Simulation summary

Crystal & Symmetry & System & Theory & Band gap of the r2SCAN run from which G0W0 starts [eV] \\
\hline
V2F7 & Imma & start: r²SCAN & DFT (r²SCAN) & 0.55 \\
Mg3Al3N5 & Pc & - & derived from DFT (r²SCAN) & 2.86 \\